Calculated properties

Crystal & Symmetry & Method & Result \\
\hline
Ta5As4Se & P-6m2, hexagonal & r2SCAN & unit cell volume 174.0 Å³; number of formula units Z 1 \\
TaTiMo2 & P2/m, monoclinic & optB88-vdW & unit cell volume (Z = 1) 65.84 Å³ \\
PbGe & F-43m, cubic & AM05 & unit cell volume 257.9 Å³; number of atoms in the cell 8; volume per atom 32.23 Å³ \\
B1 YN & - & r2SCAN & unit cell volume 117.4 Å³; number of atoms in the cell 8; volume per atom 14.67 Å³ \\
Ga5NAs3Sb & R3m, rhombohedral & PBEsol & unit cell volume (hexagonal axes) 643.6 Å³; number of atoms in the cell 30 \\
CaPb4Se5 & I4/m, tetragonal & PBEsol & unit cell volume 558.9 Å³; number of atoms in the cell 20 \\
Cs2K2OAt2 & I4/mmm & LDA & unit cell volume 534.3 Å³; number of atoms in the cell 14; volume per atom 38.17 Å³ \\
Hf6C5 & C2/m, monoclinic & PET-OMAD-S (machine-learned potential) & unit cell volume 295.5 Å³; number of formula units Z 2 \\
SrPdO3 & P63cm, hexagonal & r2SCAN+rVV10 & unit cell volume 401.1 Å³; number of formula units Z 6 \\
TiPd3Si3 & Cmcm, orthorhombic & r2SCAN & unit cell volume 405.2 Å³; number of atoms in the cell 28 \\
NiAg7 & Fm-3m, cubic & LDA & unit cell volume (32 atoms) 489.5 Å³; volume per atom 15.30 Å³ \\
CaCo9Cd2 & P4/mbm, tetragonal & PBE & unit cell volume 333.6 Å³; number of atoms in the cell 24 \\